{"compound": "C22H10Cl6", "space_group": "P-1", "method": "r2SCAN+rVV10", "E above hull [meV atom⁻¹]": 197, "cohesive energy of the solid [eV atom⁻¹]": 5.32, "crystallographic density D_x [g/cm3]": 1.76}
{"compound": "MgZn7O8", "space_group": "P3m1", "method": "DFT (r2SCAN)", "longitudinal piezoelectric e constant maximised over direction [C m⁻²]": 1.31, "maximum longitudinal piezoelectric strain coefficient [pC/N]": 12.4, "maximum shear piezoelectric coefficient d [pC/N]": 17.0, "hydrostatic piezoelectric strain coefficient (magnitude) [pC/N]": 0.4, "effective g_33 along the optimum direction [mV m/N]": 119, "maximum thickness-mode electromechanical coupling coefficient k_t² [%]": 9.1}
{"compound": "CoPt3", "space_group": "Pmm2", "method": "DFT (r2SCAN)", "imaginary dielectric function ε_2 (interband only) at 3 eV": 14, "imaginary dielectric function ε_2 (interband only) at 5 eV": 6.1}
{"compound": "RuIrGaAl", "space_group": "F-43m", "method": "DFT (r2SCAN)", "density of states at the Fermi level with spin-orbit coupling [per eV per atom]": 0.27}
{"compound": "C12H16Br2CuN8", "space_group": "C2/c", "method": "r2SCAN+rVV10 shifted to the HSE06 gap", "refractive index at 4° from [001] at a wavelength of 589 nm": 1.71, "b-axis refractive index at 589 nm": 1.74, "refractive index at 589 nm for light polarized almost perpendicular to the bc plane": 1.78}
{"compound": "Ca2CrZrO6", "space_group": "P2_1/c", "method": "r2SCAN+U", "remark": "without LO-TO splitting", "ω_max(Γ) [cm^-1]": 784}
{"compound": "SbAsSe3", "space_group": "Pnma", "system": "antisite selenium on the antimony sublattice, in the growth that favours it most", "method": "r2SCAN+rVV10 with HSE06 band edges", "energy of formation for net charge +1 with the electron chemical potential at the VBM [eV]": 0.48, "energy of formation for net charge 0 with the electron chemical potential at the VBM [eV]": 1.03, "energy of formation for net charge -1 with the electron chemical potential at the VBM [eV]": 1.31}
{"compound": "Pd2Mg3", "space_group": "P-3m1", "method": "MACE-MPA-0 (machine-learned potential)", "Voigt–Reuss–Hill shear modulus [GPa]": 28.62, "Hill Young's modulus E_H [GPa]": 74.45, "C11 [GPa]": 97.47, "C12 [GPa]": 46.36, "C13 [GPa]": 39.73, "C33 [GPa]": 114.5}
{"compound": "CaZnBi2", "space_group": "I4/mmm", "method": "r2SCAN+rVV10", "shear modulus [GPa]": 20.0, "Young's modulus (Y) [GPa]": 51.7, "Poisson's ratio (μ)": 0.29, "crystallographic density D_x [g/cm3]": 8.02, "K [GPa]": 38.4, "universal anisotropy index A^U": 1.0}
{"compound": "BaMgRhIn3", "space_group": "Pmma", "method": "DFT (r2SCAN)", "imaginary dielectric function ε_2 (interband only) at 3 eV": 11, "imaginary dielectric function ε_2 (interband only) at 5 eV": 5.4}
{"compound": "C13H9NO6", "space_group": "P-1", "method": "r2SCAN+rVV10", "mean Bader atomic volume of carbon [Å³]": 9.1, "mean Bader atomic volume of hydrogen [Å³]": 5.5, "mean Bader atomic volume of oxygen [Å³]": 16.2, "mean Bader atomic volume of nitrogen [Å³]": 7.2}
{"compound": "MgMnSnS4", "space_group": "Imma", "method": "DFT (r2SCAN)", "g(E_F) [per eV per atom]": 0.10}
{"compound": "SrAg2O4", "space_group": "I4_1/a", "system": "at 300 K", "method": "DFT (r2SCAN)", "50% thermal conductivity accumulation frequency at 100 nm grain size [cm^-1]": 77, "90% thermal conductivity accumulation frequency at 100 nm grain size [cm^-1]": 155}
{"compound": "CsCu2TaS4", "space_group": "Ama2", "method": "r2SCAN+rVV10", "Cs 5p electron count per atom (filled states)": 6.0, "centre of gravity of the occupied Cs 5p states with respect to the top of the valence band [eV]": -8.11, "Cu 3d electron count per atom (filled states)": 9.7, "centre of gravity of the occupied Cu 3d states with respect to the top of the valence band [eV]": -2.07, "Ta 5d electron count per atom (filled states)": 3.9, "S 3p electron count per atom (filled states)": 4.7}
{"compound": "RbLi2F3", "space_group": "I4/mmm", "method": "hybrid DFT (HSE06)", "cell volume per atom [A^3/atom]": 12.4}
{"compound": "Zr3NiAl2C", "space_group": "Fd-3m", "method": "DFT (r2SCAN)", "real part of the dielectric constant at a wavelength of 633 nm": -2.2, "Im(ε) at 633 nm": 20}
{"compound": "Cs2KMg2F7", "space_group": "I4/mmm", "method": "DFT (r2SCAN)", "electron effective mass [m0]": 0.95}
{"compound": "Cs3MoF6", "space_group": "I4/mmm", "method": "r2SCAN+U", "magnetic moment per atom [μB per atom]": 0.30}
{"compound": "La2Ir2Sn", "space_group": "C2/c", "method": "DFT (r2SCAN)", "magnetic moment per atom [μB per atom]": 0.00}
{"compound": "SrAlSi5O2N7", "space_group": "P1", "method": "hybrid DFT (HSE06)", "high-frequency dielectric constant": 3.52, "refractive index": 1.88, "birefringence": 0.041, "normal-incidence reflectivity from ε_∞": 0.093, "electronic polarizability [Å³ per formula unit]": 21.3}
{"compound": "film of MgO2H2(0001) (P-3m1) on 4H SiC(0001)B, lattice match 2", "method": "r2SCAN+rVV10 with HSE06 band edges", "hole barrier from MgO2H2 into SiC [eV]": -4.05, "electron barrier from SiC into MgO2H2 [eV]": -0.652}
{"compound": "Y2RuZn3", "space_group": "R-3m", "method": "DFT (r2SCAN)", "calculated energy band gap [eV]": 0.00}
{"compound": "MnP-type PtGe", "space_group": "Pnma", "method": "DFT (r2SCAN)", "a-axis CTE at 300 K [×10⁻⁶ K⁻¹]": 10.0, "b-axis CTE at 300 K [×10⁻⁶ K⁻¹]": 9.4, "c-axis CTE at 300 K [×10⁻⁶ K⁻¹]": 16.3}
{"compound": "Sc2CrIr5B2", "space_group": "P4/mbm", "method": "DFT (r2SCAN)", "magnetic moment per atom [μB per atom]": 0.00}
{"compound": "Ba3SrHf2Se6S2", "space_group": "C2", "method": "DFT (PBEsol)", "cell volume per atom [A^3/atom]": 31.2}
{"compound": "CrCo2Pt3", "space_group": "Cmmm", "method": "r2SCAN + spin-orbit coupling", "orbital moment of Cr for a-axis magnetisation [Bohr magnetons]": 0.059}
{"compound": "film of crystalline Ag3Re on HfO2, with 2 interfacial O atoms per nm²", "method": "r2SCAN with HSE06 band edges", "remark": "a learned potential made the glass; doubtful", "φ_Bp [eV]": 3.294}
{"compound": "LiSbSe2", "space_group": "R-3m", "method": "PET-OMat-S (machine-learned potential)", "Voigt–Reuss–Hill shear modulus [GPa]": 22.19, "Hill Young's modulus E_H [GPa]": 55.94, "C11 [GPa]": 77.98, "C12 [GPa]": 26.80, "C13 [GPa]": 21.71, "C33 [GPa]": 58.51}
{"compound": "(10-12)-oriented BaCa2Te3 surface", "space_group": "P-3m1", "system": "terminated by Te over BaCa2Te, from the bulk band edges", "method": "hybrid DFT (HSE06)", "surface electron affinity [eV]": 2.69}
{"compound": "BaNi2Si", "space_group": "R3m", "method": "DFT (r2SCAN)", "crystallographic density D_x [g/cm3]": 5.815, "mean nearest-neighbor separation [angstrom]": 2.550, "unit-cell parameter a [angstrom]": 4.018, "lattice constant c [angstrom]": 17.33, "mean bond length between the Ni site and its 6 nearest neighbours [angstrom]": 2.378}
{"compound": "MgZnSe2", "space_group": "I-42d", "system": "self-localized hole", "method": "r2SCAN+rVV10", "remark": "no self-trapped carrier was found", "E_trap [eV]": 0.00}
{"compound": "Ca4InSnN2", "space_group": "Amm2", "method": "DFT (r2SCAN)", "remark": "metallic, and in good metals electrons carry most of the heat", "K/G": 1.42, "longitudinal wave velocity [km s⁻¹]": 5.03, "shear sound velocity [km s⁻¹]": 3.03, "Debye-averaged speed of sound [km s⁻¹]": 3.35, "T_D [K]": 358, "minimum lattice thermal conductivity [W/(m K)]": 0.79}